hexagonal URe2 by r2SCAN meta-GGA -> computed band gap 0.00 eV
CSi3 (space group R3m, no. 160) by MS-PBEl -> density of states within about 0.2 eV of the Fermi level 0.151 states/eV per atom, mean Fermi velocity 6.106 10⁵ m/s
Ba6Sb2AsN (space group P21/c, no. 14) by r²SCAN+SOC -> r2SCAN gap with the coupling 0.99 eV
Cr3GaN (space group P-4m2) by r2SCAN meta-GGA -> energy of formation -0.35 eV/atom